DFT results

Within DD-RSH-CAM, a phosphorus vacancy defect in BaCaMgAsP [Cmc21] (remark: further charges may be stable) is found to have a (+/2+) defect level above the top of the valence band of 0.32 eV, a (+/2+) defect level below the bottom of the conduction band of 1.14 eV, a (0/+) defect level above the top of the valence band of 1.45 eV and a (0/+) defect level below the bottom of the conduction band of 0.02 eV.
A strontium vacancy defect in SrSnSi3O9 [P-6c2] was studied in r2SCAN with HSE06 band edges (remark: further charges may be stable), where its (2-/-) defect level above the top of the valence band equals 2.08 eV and its (2-/-) defect level below the bottom of the conduction band equals 3.65 eV.